Calculated properties

PrRu2Si2 (I4/mmm) was studied in PET-OMat-S (machine-learned potential), where its cell volume V equals 176.2 Å³ and its number of formula units Z equals 2.

orthorhombic dipotassium peroxide (Cmce) was studied in r²SCAN, where its cell volume V (Z = 4) equals 300.5 Å³ and its volume per atom equals 18.78 Å³.